With MACE-MPA-0 (machine-learned potential), we obtain for IrRh2Co2Ni3 (Fmmm) a cell volume V (Z = 4) of 398.5 Å³ and a volume per atom of 12.45 Å³.
Calculations on Lu6Co6Ni16Al (R-3m) with r²SCAN yield a unit cell volume (hexagonal axes, Z = 3) of 1177 Å³.
With MACE-MPA-0 (machine-learned potential), we obtain for Li4Mg4AsP3 (P-43m) a cell volume V of 221.1 Å³ and a number of atoms in the cell of 12.
With HSE06, we obtain for PtSiS (Pca21) a unit cell volume of 192.8 Å³ and a number of formula units Z of 4.
With PBEsol, we obtain for KBa2O6Br (R-3) a volume of the conventional unit cell (hexagonal axes, 30 atoms) of 446.9 Å³.
Calculations on K3LiZn2F9 (P-3m1) with r²SCAN yield a conventional cell volume (Z = 1) of 190.5 Å³.
With r²SCAN, we obtain for Ag12Sn3Sb (Fmm2) a unit cell volume (64 atoms) of 1215 Å³.
Calculations on Ag2Au (Immm) with r²SCAN yield a cell volume of 104.1 Å³, a number of formula units Z of 2 and a volume per atom of 17.35 Å³.
With WC, we obtain for Mg2ScPd2 (C2/m) a volume of the conventional unit cell of 173.4 Å³ and a number of formula units Z of 2.
Calculations on Sc2Te3 (P-3m1) with rev-vdW-DF2 yield a volume of the conventional unit cell (Z = 1) of 151.6 Å³ and a volume per atom of 30.32 Å³.
With BLYP, we obtain for In2Al2PSb3 (P3m1) a cell volume V of 262.9 Å³ and a number of formula units Z of 1.
With r2SCAN+rVV10, we obtain for Rb2Se2O5 (P1) a unit cell volume (Z = 1) of 175.8 Å³.
With r²SCAN, we obtain for CdIn4P4Se (R3m) a cell volume (hexagonal axes) of 789.6 Å³, a number of formula units Z of 3 and a volume per atom of 26.32 Å³.
Calculations on MnPaF6 (Fm-3m) with r2SCAN+U yield a conventional cell volume of 641.3 Å³ and a number of atoms in the cell of 32.
With r²SCAN, we obtain for VCrAs2 (P4/mmm) a volume of the unit cell (4 atoms) of 68.40 Å³.
With PET-OMat-S (machine-learned potential), we obtain for Hf10Ga6N (P-31m) a cell volume (17 atoms) of 313.3 Å³.